Y3Au4Ge2Si2 (space group Immm) | r2SCAN | energy above the ground-state hull 33 meV atom⁻¹ | cohesive energy 4.67 eV per atom | density of states at the Fermi level 0.17 per eV per atom | band value of the electronic specific heat coefficient 4.4 mJ/(mol K²) | ρ_calc 9.76 g/cm^3 | formation enthalpy with spin-orbit coupling -0.767 eV per atom
CaCuAlGe2 (space group I-4m2) | r2SCAN | energy above the ground-state hull 68 meV atom⁻¹ | cohesive energy 3.85 eV per atom | density of states at the Fermi level 0.35 per eV per atom | band value of the electronic specific heat coefficient 4.20 mJ/(mol K²) | ρ_calc 4.96 g/cm^3
Li3Mn2TiSe6 (space group C2/m) | r2SCAN | energy above the ground-state hull 13 meV atom⁻¹ | cohesive energy 3.75 eV per atom | density of states at the Fermi level 0.33 per eV per atom | band value of the electronic specific heat coefficient 9.4 mJ/(mol K²) | ρ_calc 4.69 g/cm^3
Sr4ScTi3O12 (space group Im-3m) | r2SCAN | energy above the ground-state hull 31 meV atom⁻¹ | cohesive energy 6.32 eV per atom | density of states at the Fermi level 0.28 per eV per atom | band value of the electronic specific heat coefficient 13.4 mJ/(mol K²) | ρ_calc 4.90 g/cm^3